Calculations on Hf2Mn3Si (C2/m) with DFT (r2SCAN) yield a size of the spin moment per hafnium atom with spin-orbit interaction included of 0.25 μB and a total spin moment M_spin with spin–orbit coupling (SOC) of 1.65 μB per formula unit.